Calculations on Na₃AlP₂ in Ibam with r2SCAN yield a heat capacity at 50 K and constant volume of 35.4 J/(mol K), a heat capacity at 100 K and constant volume of 82.2 J/(mol K), a heat capacity at 200 K and constant volume of 123.6 J/(mol K), a heat capacity at 298 K and constant volume of 136.2 J/(mol K), a heat capacity at 600 K and constant volume of 146.4 J/(mol K) and a heat capacity at 1000 K and constant volume of 148.2 J/(mol K).
With r2SCAN, we obtain for AgBO2 in Cc a heat capacity at 50 K and constant volume of 22.8 J/(mol K), a heat capacity at 100 K and constant volume of 36.4 J/(mol K), a heat capacity at 200 K and constant volume of 52.8 J/(mol K), a heat capacity at 298 K and constant volume of 64.0 J/(mol K), a heat capacity at 600 K and constant volume of 83.6 J/(mol K) and a heat capacity at 1000 K and constant volume of 92.8 J/(mol K).
Calculations on Na₄TiO₄ in P1̄ with r2SCAN yield a heat capacity at 50 K and constant volume of 27.0 J/(mol K), a heat capacity at 100 K and constant volume of 87.3 J/(mol K), a heat capacity at 200 K and constant volume of 154.8 J/(mol K), a heat capacity at 298 K and constant volume of 183.6 J/(mol K), a heat capacity at 600 K and constant volume of 211.5 J/(mol K) and a heat capacity at 1000 K and constant volume of 219.6 J/(mol K).
Calculations on Mn₅B₆ in Cmmm with r2SCAN yield a heat capacity at 50 K and constant volume of 8 J/(mol K), a heat capacity at 100 K and constant volume of 52 J/(mol K), a heat capacity at 200 K and constant volume of 135 J/(mol K), a heat capacity at 298 K and constant volume of 187 J/(mol K), a heat capacity at 600 K and constant volume of 246 J/(mol K) and a heat capacity at 1000 K and constant volume of 263 J/(mol K).
Calculations on La₂YAgS₅ in Cmc2₁ with r2SCAN yield a heat capacity at 50 K and constant volume of 68.4 J/(mol K), a heat capacity at 100 K and constant volume of 138.6 J/(mol K), a heat capacity at 200 K and constant volume of 194.4 J/(mol K), a heat capacity at 298 K and constant volume of 209.7 J/(mol K), a heat capacity at 600 K and constant volume of 220.5 J/(mol K) and a heat capacity at 1000 K and constant volume of 223.2 J/(mol K).
With r2SCAN+rVV10, we obtain for In₄Se₃S in P6₃mc a heat capacity at 50 K and constant volume of 79.2 J/(mol K), a heat capacity at 100 K and constant volume of 139.2 J/(mol K), a heat capacity at 200 K and constant volume of 179.2 J/(mol K), a heat capacity at 298 K and constant volume of 189.6 J/(mol K), a heat capacity at 600 K and constant volume of 196.8 J/(mol K) and a heat capacity at 1000 K and constant volume of 198.4 J/(mol K).
Calculations on ThRh₂ in P6₃/mmc with r2SCAN yield a heat capacity at 50 K and constant volume of 39.6 J/(mol K), a heat capacity at 100 K and constant volume of 62.4 J/(mol K), a heat capacity at 200 K and constant volume of 71.4 J/(mol K), a heat capacity at 298 K and constant volume of 73.2 J/(mol K), a heat capacity at 600 K and constant volume of 74.4 J/(mol K) and a heat capacity at 1000 K and constant volume of 74.7 J/(mol K).
With r2SCAN, we obtain for BaSrV₄N₈ in P3̄1m a heat capacity at 50 K and constant volume of 45 J/(mol K), a heat capacity at 100 K and constant volume of 108 J/(mol K), a heat capacity at 200 K and constant volume of 199 J/(mol K), a heat capacity at 298 K and constant volume of 253 J/(mol K), a heat capacity at 600 K and constant volume of 316 J/(mol K) and a heat capacity at 1000 K and constant volume of 336 J/(mol K).
When AgBr (Fm-3m) is measured, the heat capacity is 52.4 J/(mol K) (298 K). With r2SCAN, we obtain for rock-salt AgBr in Fm-3m a heat capacity at 50 K and constant volume of 34.0 J/(mol K), a heat capacity at 100 K and constant volume of 44.8 J/(mol K), a heat capacity at 200 K and constant volume of 48.6 J/(mol K), a heat capacity at 298 K and constant volume of 49.2 J/(mol K), a heat capacity at 600 K and constant volume of 49.8 J/(mol K) and a heat capacity at 1000 K and constant volume of 49.8 J/(mol K).
Calculations on FeAl(BO₃)₂ in R3̄ with r2SCAN+U yield a heat capacity at 50 K and constant volume of 6 J/(mol K), a heat capacity at 100 K and constant volume of 35 J/(mol K), a heat capacity at 200 K and constant volume of 102 J/(mol K), a heat capacity at 298 K and constant volume of 146 J/(mol K), a heat capacity at 600 K and constant volume of 208 J/(mol K) and a heat capacity at 1000 K and constant volume of 232 J/(mol K).
With r2SCAN, we obtain for In₂SnO₅ in Pnma a heat capacity at 50 K and constant volume of 29.6 J/(mol K), a heat capacity at 100 K and constant volume of 72.0 J/(mol K), a heat capacity at 200 K and constant volume of 128.0 J/(mol K), a heat capacity at 298 K and constant volume of 156.8 J/(mol K), a heat capacity at 600 K and constant volume of 186.4 J/(mol K) and a heat capacity at 1000 K and constant volume of 194.4 J/(mol K).
With r2SCAN, we obtain for MgZrPt2Bi2 in I-42d a heat capacity at 50 K and constant volume of 60.0 J/(mol K), a heat capacity at 100 K and constant volume of 110.4 J/(mol K), a heat capacity at 200 K and constant volume of 137.4 J/(mol K), a heat capacity at 298 K and constant volume of 144.0 J/(mol K), a heat capacity at 600 K and constant volume of 148.2 J/(mol K) and a heat capacity at 1000 K and constant volume of 149.4 J/(mol K).
Calculations on TlPb2Cl5 in P21/c with r2SCAN+rVV10 yield a heat capacity at 50 K and constant volume of 105.6 J/(mol K), a heat capacity at 100 K and constant volume of 160.8 J/(mol K), a heat capacity at 200 K and constant volume of 188.0 J/(mol K), a heat capacity at 298 K and constant volume of 194.4 J/(mol K), a heat capacity at 600 K and constant volume of 198.4 J/(mol K) and a heat capacity at 1000 K and constant volume of 199.2 J/(mol K).
Calculations on L21 Ni₂TaGa with r2SCAN yield a heat capacity at 50 K and constant volume of 32.8 J/(mol K), a heat capacity at 100 K and constant volume of 68.8 J/(mol K), a heat capacity at 200 K and constant volume of 90.0 J/(mol K), a heat capacity at 298 K and constant volume of 95.2 J/(mol K), a heat capacity at 600 K and constant volume of 98.8 J/(mol K) and a heat capacity at 1000 K and constant volume of 99.2 J/(mol K).
Calculations on YAu2(SO4)4 in C2/m with r2SCAN yield a heat capacity at 50 K and constant volume of 78 J/(mol K), a heat capacity at 100 K and constant volume of 172 J/(mol K), a heat capacity at 200 K and constant volume of 292 J/(mol K), a heat capacity at 298 K and constant volume of 370 J/(mol K), a heat capacity at 600 K and constant volume of 490 J/(mol K) and a heat capacity at 1000 K and constant volume of 538 J/(mol K).
Calculations on Cu6TiMoSe8 in P-42m with r2SCAN yield a heat capacity at 50 K and constant volume of 125 J/(mol K), a heat capacity at 100 K and constant volume of 256 J/(mol K), a heat capacity at 200 K and constant volume of 349 J/(mol K), a heat capacity at 298 K and constant volume of 374 J/(mol K), a heat capacity at 600 K and constant volume of 392 J/(mol K) and a heat capacity at 1000 K and constant volume of 397 J/(mol K).
With r2SCAN+rVV10, we obtain for VW₄Se₁₀ in R3m a heat capacity at 50 K and constant volume of 82 J/(mol K), a heat capacity at 100 K and constant volume of 210 J/(mol K), a heat capacity at 200 K and constant volume of 316 J/(mol K), a heat capacity at 298 K and constant volume of 346 J/(mol K), a heat capacity at 600 K and constant volume of 368 J/(mol K) and a heat capacity at 1000 K and constant volume of 372 J/(mol K).
With r2SCAN+rVV10, we obtain for C₇H₆N₂S in P2₁/m a heat capacity at 50 K and constant volume of 34 J/(mol K), a heat capacity at 100 K and constant volume of 59 J/(mol K), a heat capacity at 200 K and constant volume of 101 J/(mol K), a heat capacity at 298 K and constant volume of 146 J/(mol K), a heat capacity at 600 K and constant volume of 248 J/(mol K) and a heat capacity at 1000 K and constant volume of 314 J/(mol K).
Experiment gives Pr2O3 (hexagonal, P-3m1) a heat capacity of 28.06 cal/(mol K) (298 K). With r2SCAN, we obtain for Pr₂O₃ in Ia3̄ a heat capacity at 50 K and constant volume of 19.5 J/(mol K), a heat capacity at 100 K and constant volume of 49.5 J/(mol K), a heat capacity at 200 K and constant volume of 88.5 J/(mol K), a heat capacity at 298 K and constant volume of 105.0 J/(mol K), a heat capacity at 600 K and constant volume of 119.0 J/(mol K) and a heat capacity at 1000 K and constant volume of 122.5 J/(mol K).
Calculations on orthorhombic PdSe2 in Pbca with r2SCAN+rVV10 yield a heat capacity at 50 K and constant volume of 24.6 J/(mol K), a heat capacity at 100 K and constant volume of 48.9 J/(mol K), a heat capacity at 200 K and constant volume of 66.0 J/(mol K), a heat capacity at 298 K and constant volume of 70.5 J/(mol K), a heat capacity at 600 K and constant volume of 73.8 J/(mol K) and a heat capacity at 1000 K and constant volume of 74.4 J/(mol K).
With r2SCAN, we obtain for YSiBO₅ in P3₁ a heat capacity at 50 K and constant volume of 13.6 J/(mol K), a heat capacity at 100 K and constant volume of 43.2 J/(mol K), a heat capacity at 200 K and constant volume of 88.8 J/(mol K), a heat capacity at 298 K and constant volume of 120.8 J/(mol K), a heat capacity at 600 K and constant volume of 168.8 J/(mol K) and a heat capacity at 1000 K and constant volume of 187.2 J/(mol K).
With r2SCAN, we obtain for CuInSiS₄ in I4̄ a heat capacity at 50 K and constant volume of 42.7 J/(mol K), a heat capacity at 100 K and constant volume of 85.4 J/(mol K), a heat capacity at 200 K and constant volume of 133.0 J/(mol K), a heat capacity at 298 K and constant volume of 151.9 J/(mol K), a heat capacity at 600 K and constant volume of 168.0 J/(mol K) and a heat capacity at 1000 K and constant volume of 172.2 J/(mol K).
With r2SCAN, we obtain for CaLa₂S₂F₄ in I4/mmm a heat capacity at 50 K and constant volume of 38.7 J/(mol K), a heat capacity at 100 K and constant volume of 112.5 J/(mol K), a heat capacity at 200 K and constant volume of 182.7 J/(mol K), a heat capacity at 298 K and constant volume of 203.4 J/(mol K), a heat capacity at 600 K and constant volume of 218.7 J/(mol K) and a heat capacity at 1000 K and constant volume of 222.3 J/(mol K).
With r2SCAN, we obtain for CaRu₂O₆ in P3̄1m a heat capacity at 50 K and constant volume of 21.6 J/(mol K), a heat capacity at 100 K and constant volume of 63.9 J/(mol K), a heat capacity at 200 K and constant volume of 131.4 J/(mol K), a heat capacity at 298 K and constant volume of 169.2 J/(mol K), a heat capacity at 600 K and constant volume of 207.9 J/(mol K) and a heat capacity at 1000 K and constant volume of 217.8 J/(mol K).